| formula | space group | case | theory | remark | result |
|---|---|---|---|---|---|
| Hf₂ZrTaW₄Si₄ | #38 | - | optB86b-vdW | - | average DOS within approximately ±0.4 eV of the Fermi level 0.664 states/eV per atom |
| hexagonal zinc sulfide (10-10) surface | - | - | r2SCAN meta-GGA | - | specific surface energy 0.50 J/m2 |
| P63/mmc Mg(0001) on P21/c LaTaO4(100) | - | - | r2SCAN+rVV10 | this method failed a lab check: work of separation | work of separation W_sep 0.669 J/m2 |
| Mn₄Ni₄BiSb₃ | #215 | - | PET-OMat-S (machine-learned potential) | - | bulk modulus B 95 GPa |
| BaRh2GaAs | I4mm | -1% biaxial strain in the (100) plane | SevenNet-0 (machine-learned potential) | - | minimum optical phonon frequency ω_min at the Γ point (imaginary modes negative) 59.12 1/cm |
| amorphous Sn–In–Zn–O (24 at.% Sn, 8.6 at.% In, 3.2 at.% Zn and 64.2 at.% O) | - | - | r2SCAN+rVV10 | a learned potential made the glass | Cahill-Pohl minimum thermal conductivity at room temperature 0.95 W m⁻¹ K⁻¹; high-temperature amorphous limit of thermal conductivity (Cahill–Pohl) 1.1 W m⁻¹ K⁻¹; longitudinal elastic wave speed 5.20 km/s; shear wave velocity 2.65 km/s |
| Ag₂CdSiO₄ | #82 | - | HSE06 hybrid DFT | - | calculated minimum vertical gap between the valence and conduction bands 2.14 eV; calculated energy gap including spin-orbit interaction 1.55 eV; mass density 6.07 g cm⁻³; energy relative to competing phases 34 meV per atom |
| Li₂CaGeO₄ (lithium calcium germanate) | #121 | (100) surface plane, 2 O termination above Li₂CaGe | r2SCAN meta-GGA | - | specific surface energy 1.14 J/m2 |
| CuAlHfS₄ | #74 | T = 300 K | r2SCAN meta-GGA | - | median mean free path of heat-carrying phonons 88 nm; median heat-carrier speed 2.6 km/s; median lifetime of heat-carrying phonons 28 ps |
| Sn₃NO₄F₃ | #146 | - | PET-OMAD-S (machine-learned potential) | - | minimum optical phonon frequency ω_min at the Γ point (imaginary modes negative) 48.00 1/cm |
| W₂SiP | #99 | - | r2SCAN+D3(BJ)-ATM | - | calculated Eg 0.00 eV |
| 2H-vanadium ditelluride | - | - | rVV10 | - | average DOS within approximately ±0.2 eV of the Fermi level 0.331 states/eV per atom; DOS spin polarization near EF -41.65 %; largest on-site spin moment 1.010 μ_B |
| Hf3Zr3FeTe2 | P-62m | - | r2SCAN meta-GGA | - | net spin moment 0.16 μB per atom |
| CsAg₂ScP₂O₈ | #164 | at the lattice parameters of CsK₂ScP₂O₈ | SevenNet-l3i5 (machine-learned potential) | - | minimum optical phonon frequency ω_min at the Γ point (imaginary modes negative) -129.6 1/cm |
| TiMo₃S₆Se₂ | #25 | neutral sulfur on the selenium site (S_Se), 24-atom supercell | rVV10 | - | average DOS within approximately ±0.4 eV of the Fermi level 0.381 states/eV per atom |
| Y₄SeS₃Te₂ | #5 | - | r2SCAN meta-GGA | - | cell volume per atom 30.8 A^3/atom |
| Sr₂NiF₆ | #164 | - | PBEsol+DMFT | - | max. long-lived d moment (PM state) 1.928 μ_B; largest unscreened (instantaneous) d-shell local moment 1.946 μ_B |
| Ca₁₂Ti₁₁H₂O₃₃ | #1 | gap: HSE06, wavelength: 589, thickness: 500 | r2SCAN+U | - | calculated Kane parameter Ep for the transition across the lowest direct bandgap 0.01 eV |
| PtSe₂ (platinum diselenide) | #61 | - | r2SCAN+rVV10 and r2SCAN | - | electron polaron coupling constant α 0.072; polaron binding energy for electrons 1.5 meV; conduction-band polaron mass 0.51 m_e; mean energy of the longitudinal polar phonons 20 meV |
| Cs₂CuPuI₆ | #12 | - | r2SCAN+U | - | Cs-site Vzz -1.42 ×10²¹ V/m²; quadrupole asymmetry parameter for cesium 0.75; modulus of the cesium nuclear quadrupole coupling e²Qq/h 0.118 MHz; highest Cs NQR frequency 0.024 MHz; Cu-site Vzz -6.62 ×10²¹ V/m²; quadrupole asymmetry parameter for copper 0.37 |
| Ag₂SnSSe₂ | #36 | - | r2SCAN0 | - | calculated Eg 1.73 eV |
| LaNiIrAl5 | Imm2 | - | r2SCAN meta-GGA | - | reflectivity (450 nm) 51 %; reflectivity (550 nm) 54 %; reflectivity (633 nm) 53 %; reflectivity (650 nm) 54 % |
| MgS (magnesium sulfide) | #216 | (110) surface plane | r2SCAN+rVV10 | - | surface ionization potential 6.61 eV |
| AcSbOSe₂ | #129 | - | r2SCAN+rVV10 | - | calculated minimum vertical gap between the valence and conduction bands 0.12 eV; calculated energy gap including spin-orbit interaction 0.00 eV |